First-principles data

α-strontium phosphate (R$\bar{3}$m, No. 166), carbon replacing oxygen, growth environment most conducive to this defect, lattice site 6c (0, 0, 0.33) | r²SCAN with HSE06 band edges (remark: further charges may be stable) | energy of defect formation with the Fermi level at the gap centre: 3.89 eV